{"compound": "AuAlSe₂", "space_group": "R3̄m, #166", "method": "AM05", "volume of the unit cell (hexagonal axes) [Å³]": 276.8, "number of atoms in the cell": 12, "volume per atom [Å³]": 23.07}
{"compound": "Na2LiScCl6", "space_group": "Fm-3m", "method": "DFT-PBE", "volume of the conventional unit cell (40 atoms) [Å³]": 991.3}
{"compound": "MnPt₂Se₆", "space_group": "C2/m, #12", "method": "rVV10", "unit cell volume (18 atoms) [Å³]": 412.3, "volume per atom [Å³]": 22.91}
{"compound": "Sr₃Ni₂O₅", "space_group": "Immm, #71", "method": "r2SCAN+U", "volume of the unit cell (Z = 2) [Å³]": 271.2}
{"compound": "AgCuZnGeS₄", "space_group": "I4̄, #82", "method": "DFT-HSE06", "cell volume V (Z = 2) [Å³]": 324.5}
{"compound": "Mg₇NiMn₆O₁₄", "space_group": "P4mm, #99", "method": "r2SCAN+U", "unit cell volume [Å³]": 281.4, "number of formula units Z": 1}
{"compound": "LaPdAuSn₂", "space_group": "P4/nmm, #129", "method": "DFT-r2SCAN", "volume of the unit cell [Å³]": 234.9, "number of atoms in the cell": 10}
{"compound": "WAlO₄", "space_group": "C2/m, #12", "method": "PET-MAD-S 1.6 (machine-learned potential)", "cell volume V (24 atoms) [Å³]": 237.8}
{"compound": "Nb₂CoC₂", "space_group": "P4/mbm, #127", "method": "DFT-PBE", "volume of the conventional unit cell [Å³]": 107.1, "number of formula units Z": 2}
{"compound": "white tin (Sn)", "method": "DFT (LDA)", "cell volume V [Å³]": 106.6, "number of atoms in the cell": 4, "volume per atom [Å³]": 26.65}
{"compound": "α-Ga", "method": "DFT-PBEsol", "volume of the unit cell [Å³]": 152.2, "number of atoms in the cell": 8, "volume per atom [Å³]": 19.02}
{"compound": "Cr2Sn", "space_group": "P4/nmm", "method": "r2SCAN+rVV10", "unit cell volume (6 atoms) [Å³]": 105.2, "volume per atom [Å³]": 17.54}
{"compound": "Ba₃In₂GeSi", "space_group": "Imm2, #44", "method": "DFT-r2SCAN", "unit-cell volume [Å³]": 481.0, "number of formula units Z": 2}
{"compound": "Al2B3N5", "space_group": "R3m", "method": "vdW-DF2", "unit cell volume (hexagonal axes) [Å³]": 245.5, "number of formula units Z": 3, "volume per atom [Å³]": 8.184}
{"compound": "YAlO₂S", "space_group": "P4mm, #99", "method": "DFT-PBEsol", "unit cell volume [Å³]": 71.99, "number of atoms in the cell": 5}
{"compound": "Ge7Sn2Si", "space_group": "Imm2", "method": "DFT-PBE", "unit cell volume [Å³]": 520.4, "number of atoms in the cell": 20}
{"compound": "LiMgBO₃", "space_group": "P1̄, #2", "method": "DFT-PBEsol", "unit cell volume (12 atoms) [Å³]": 114.3}
{"compound": "Pt₆Zn₂N", "space_group": "P4/mmm, #123", "method": "SevenNet-0 (machine-learned potential)", "remark": "doubtful: it relaxed to a cell whose proportions differ from the given one's by over 8%", "unit cell volume (9 atoms) [Å³]": 126.5}
{"compound": "TaNbW₂O₈", "space_group": "Cmm2, #35", "method": "DFT-r2SCAN", "cell volume [Å³]": 277.0, "number of formula units Z": 2}
{"compound": "TlSrAl₃O₆", "space_group": "P4̄3m, #215", "method": "DFT-r2SCAN", "cell volume V (Z = 4) [Å³]": 843.5, "volume per atom [Å³]": 19.17}
{"compound": "NpHCl₂", "space_group": "P6₃/mmc, #194", "method": "r2SCAN+rVV10", "unit cell volume (Z = 2) [Å³]": 169.7, "volume per atom [Å³]": 21.21}
{"compound": "ZrCuP", "space_group": "Pnma, #62", "method": "DFT-r2SCAN", "volume of the unit cell [Å³]": 178.7, "number of formula units Z": 4, "volume per atom [Å³]": 14.89}
{"compound": "InGa2P2As", "space_group": "I-4m2", "method": "PET-OMat-S (machine-learned potential)", "unit cell volume [Å³]": 283.7, "number of formula units Z": 2}
{"compound": "Cr₂SiO₄", "space_group": "Fddd, #70", "method": "HSE06+D3", "remark": "D3 may have made this false", "unit-cell volume [Å³]": 593.0, "number of formula units Z": 8}